Sr3HgIn (Cmcm, No. 63) by DFT (r2SCAN) -> electric field gradient Vzz at In 2.42 ×10²¹ V/m², In quadrupolar asymmetry parameter ηQ 0.24, magnitude of CQ(In) 45.2 MHz, highest In NQR frequency 7.50 MHz
Sr2PdPtO6 (R-3, No. 148) by DFT (r2SCAN) -> electric field gradient Vzz at Sr 5.06 ×10²¹ V/m², Sr quadrupolar asymmetry parameter ηQ 0.00, magnitude of CQ(Sr) 37.3 MHz, highest Sr NQR frequency 6.22 MHz, electric field gradient Vzz at O 17.2 ×10²¹ V/m², O quadrupolar asymmetry parameter ηQ 0.41